Compound & Symmetry & Method & Remark & Result \\
\hline
Br3 K2 Rb1 & #164 & r²SCAN+rVV10 & - & vibrational entropy at 50 K 59.4 J/(mol K); vibrational entropy at 100 K 137.4 J/(mol K); vibrational entropy at 200 K 232.8 J/(mol K); vibrational entropy at 298 K 291.0 J/(mol K); vibrational entropy at 600 K 394.8 J/(mol K); vibrational entropy at 1000 K 471.0 J/(mol K) \\
tin indium oxide glass (Sn$_{0.8}$In$_{0.2}$O$_{1.9}$) & - & r²SCAN+rVV10 & a learned potential made the glass & phonon contribution to the entropy at 300 K 2.43 k_B per atom; phonon zero-point energy 67.2 meV atom⁻¹ \\
Ag2 Ga1 Y3 & #164 & r2SCAN meta-GGA & - & ΔE$_{hull}$ 23 meV atom⁻¹; atomisation energy per atom 3.94 eV/atom; density of states at the Fermi level 0.69 per eV per atom; bare electronic specific heat coefficient γ 9.84 mJ/(mol K²); density ρ 6.48 g cm⁻³ \\
AgInSnSe4 & Imma & r²SCAN+rVV10 & - & constant-volume heat capacity at 50 K 72.1 J/(mol K); constant-volume heat capacity at 100 K 129.5 J/(mol K); constant-volume heat capacity at 200 K 161.0 J/(mol K); constant-volume heat capacity at 298 K 168.0 J/(mol K); constant-volume heat capacity at 600 K 172.9 J/(mol K); constant-volume heat capacity at 1000 K 174.3 J/(mol K) \\
Cr5B2As & I4/mcm & r2SCAN meta-GGA & - & ΔE$_{hull}$ 107 meV atom⁻¹; atomisation energy per atom 4.29 eV/atom; density of states at the Fermi level 0.58 per eV per atom; bare electronic specific heat coefficient γ 10.88 mJ/(mol K²); density ρ 6.76 g cm⁻³ \\
CrB-type YGe & - & r2SCAN meta-GGA & - & vibrational entropy at 50 K 5.8 J/(mol K); vibrational entropy at 100 K 23.2 J/(mol K); vibrational entropy at 200 K 51.4 J/(mol K); vibrational entropy at 298 K 70.0 J/(mol K); vibrational entropy at 600 K 104.0 J/(mol K); vibrational entropy at 1000 K 129.4 J/(mol K) \\
Ti8CoPd3 & P4/mmm & PBEsol+DMFT & - & linear specific heat coefficient γ 28.06 mJ/(mol K²) \\
Cu3 Ge4 La2 Mn1 & #115 & r2SCAN meta-GGA & - & ΔE$_{hull}$ 30 meV atom⁻¹; atomisation energy per atom 4.41 eV/atom; density of states at the Fermi level 0.23 per eV per atom; bare electronic specific heat coefficient γ 5.5 mJ/(mol K²); density ρ 7.28 g cm⁻³ \\
Au4 In1 & #12 & r2SCAN meta-GGA & - & ΔE$_{hull}$ 2 meV atom⁻¹; atomisation energy per atom 3.33 eV/atom; density of states at the Fermi level 0.28 per eV per atom; bare electronic specific heat coefficient γ 3.35 mJ/(mol K²); density ρ 16.47 g cm⁻³; formation energy with SOC -0.111 eV/atom \\
C1 Cr2 La2 Si2 & #139 & PBEsol+DMFT & - & linear specific heat coefficient γ 17.493 mJ/(mol K²) \\
La1 O4 Ta1 & #13 & r2SCAN meta-GGA & - & constant-volume heat capacity at 50 K 21.0 J/(mol K); constant-volume heat capacity at 100 K 52.8 J/(mol K); constant-volume heat capacity at 200 K 94.8 J/(mol K); constant-volume heat capacity at 298 K 116.4 J/(mol K); constant-volume heat capacity at 600 K 139.2 J/(mol K); constant-volume heat capacity at 1000 K 145.8 J/(mol K) \\
1T-TiTe2 & P-3m1 & PBEsol+DMFT & - & linear specific heat coefficient γ 3.768 mJ/(mol K²) \\
Cr4 W1 & #87 & r2SCAN meta-GGA & - & ΔE$_{hull}$ 125 meV atom⁻¹; atomisation energy per atom 4.26 eV/atom; density of states at the Fermi level 0.20 per eV per atom; bare electronic specific heat coefficient γ 2.35 mJ/(mol K²); density ρ 9.75 g cm⁻³; formation energy with SOC 0.131 eV/atom \\
Pd1 Sc2 Zn1 & #123 & r2SCAN meta-GGA & - & ΔE$_{hull}$ 5 meV atom⁻¹; atomisation energy per atom 4.06 eV/atom; density of states at the Fermi level 0.62 per eV per atom; bare electronic specific heat coefficient γ 5.84 mJ/(mol K²); density ρ 5.99 g cm⁻³ \\
C6 Hf5 Ti1 & #12 & r2SCAN meta-GGA & - & ΔE$_{hull}$ 29 meV atom⁻¹; atomisation energy per atom 7.89 eV/atom; density of states at the Fermi level 0.12 per eV per atom; bare electronic specific heat coefficient γ 3.5 mJ/(mol K²); density ρ 11.55 g cm⁻³; formation energy with SOC -1.041 eV/atom \\
As1 Co2 N1 Sr1 & #63 & r2SCAN meta-GGA & - & ΔE$_{hull}$ 36 meV atom⁻¹; atomisation energy per atom 4.28 eV/atom; density of states at the Fermi level 0.50 per eV per atom; bare electronic specific heat coefficient γ 5.85 mJ/(mol K²); density ρ 6.61 g cm⁻³ \\